With anisotropic Eliashberg theory in r²SCAN, we obtain for Zn3RuSc2 (R-3m) an anisotropic Migdal–Eliashberg critical temperature T_c (r²SCAN, SOC-corrected where applicable) of 0.5 K.